Simulation summary

scheelite-type calcium tungstate
functional: revPBE
remark: the highest of several in any direction
ω_LO(q → 0): 862 1/cm

delafossite copper indium oxide
functional: r²SCAN+D4
remark: the highest of several in any direction
ω_LO(q → 0): 722 1/cm